When CuBe₄Zn₃P₅ (No. 44) is calculated with DFT-HSE06, the bulk modulus calculated with the HSE06 hybrid functional is 88 GPa, the G_HSE06 is 51 GPa and the Young's modulus E from the HSE06 hybrid functional is 128 GPa. When Cs₂CdPb (No. 63) is calculated with HSE06+D3, the bulk modulus calculated with the HSE06 hybrid functional is 13 GPa, the G_HSE06 is 6 GPa, the Young's modulus E from the HSE06 hybrid functional is 15 GPa, the Debye velocity is 1.14 km s⁻¹ and the lowest shear modulus over all planes and directions is 2.6 GPa.